According to r2SCAN, gadolinium vanadium germanide (GdV₆Ge₆) (No. 191) has a conventional cell volume of 200.2 Å³ and a number of formula units Z of 1.